DFT results

According to r²SCAN, PdCo3N [Pm-3m] has a total spin moment per formula unit of 5.63 μB. According to r²SCAN, CaCu2O2 [I41/amd] has a total spin moment per formula unit of 0.00 μB. At the LDA level, NiCoWFe [Cmme] (remark: another spin order may be lower) shows a total spin moment per formula unit of 1.66 μB. According to r²SCAN+rVV10, Be2NaF5 [C2] has a total spin moment per formula unit of 0.00 μB. According to HSE06, NiMnSrSi2 [C2] (remark: another spin order may be lower) has a total spin moment per formula unit of 3.28 μB. According to r²SCAN+rVV10, TiSnS3 [Pnma] has a total spin moment per formula unit of 0.00 μB. According to r²SCAN+rVV10, MoTi [Cmme] has a total spin moment per formula unit of 0.00 μB. According to r²SCAN+rVV10, Ba4N2I [R-3m] has a total spin moment per formula unit of 0.00 μB. According to r²SCAN+rVV10, WVKBr6 [P312] has a total spin moment per formula unit of 0.00 μB. According to r²SCAN+rVV10, LiBCl4 [P-42c] has a total spin moment per formula unit of 0.00 μB. According to CAM-B3LYP, CuNiC4N4 [Cmcm] (remark: other calculations of this phase find no net moment) has a total spin moment per formula unit of 1.0 μB. According to r²SCAN, CaGeO3 [I41/a] has a total spin moment per formula unit of 0.00 μB. At the r²SCAN level, PbAu2Ba2 [P4/mbm] shows a total spin moment per formula unit of 0.00 μB. According to r²SCAN, Ga6Se [P-1] has a total spin moment per formula unit of 0.00 μB. At the OFR2 level, TaFeIrNi [Pmmm] shows a total spin moment per formula unit of 1.66 μB. According to r²SCAN, GaSi3P [R3m] has a total spin moment per formula unit of 0.00 μB. According to r²SCAN+rVV10, As2Te3 [P-3m1] has a total spin moment per formula unit of 0.00 μB. At the r²SCAN level, TcCuO4 [I-4] shows a total spin moment per formula unit of 0.00 μB. At the r²SCAN level, CuCsS4 [C2/c] shows a total spin moment per formula unit of 0.00 μB. According to r²SCAN, K2CdAu2C6N6 [C2/m] has a total spin moment per formula unit of 0.00 μB. According to LDA, Sc6Ta2C7 [Fm-3m] (remark: the magnetic order is undecided) has a total spin moment per formula unit of 0.71 μB. According to r²SCAN+U, Pt3Cu2O8 [C2/m] has a total spin moment per formula unit of 0.00 μB. At the r²SCAN level, Mo3N4 [P63/m] shows a total spin moment per formula unit of 0.00 μB. According to r²SCAN, W2AgBaO8 [P-1] has a total spin moment per formula unit of 0.00 μB.